| crystal | symmetry | case | functional | work function [eV] |
|---|---|---|---|---|
| La2PdAl6 | - | (10-10) film, with a thickness of about 10 Å, orientation given in the ordered crystal's own axes | vdW-DF-cx | 3.25 |
| orthorhombic Sc3AsSe2 (010) | Immm, orthorhombic | Sc3AsSe2 termination above Sc3AsSe2 | r2SCAN | 3.11 |
| RhAl8 | I4/mmm | (100) surface, 16.8 Å film | PBEsol | 4.00 |
| rhombohedral CaNi12B6 (02-21) | R-3m, rhombohedral | Ca termination above Ni2B | r2SCAN | 3.69 |
| orthorhombic SrLaZn10 (011) | Pmmm, orthorhombic | SrLaZn2 termination above 2 Zn | r2SCAN | 2.82 |
| rhombohedral V3Ru4Zn (11-20) | R-3m, rhombohedral | slab thickness = 10.5 Å | r²SCAN+SOC | 4.85 |
| MoAlGe | P3212 | (2-1-11) surface | r2SCAN | 4.50 |
| orthorhombic Cs2BaIr (041) | Cmcm, orthorhombic | - | r²SCAN+rVV10 | 2.12 |
| ScRhB2 | Pnma | (101) surface | r2SCAN | 2.84 |
| tetragonal Mg2Y3Ag (110) | P4/mmm, tetragonal | slab thickness = 7.8 Å | PBEsol | 3.56 |
| Ca4Ir | I41/amd | (001) surface, 8.1 Å film | r2SCAN | 2.74 |
| La4AlSi3 | Pmm2 | (001) surface, ending in La over Si and Al | r2SCAN | 2.12 |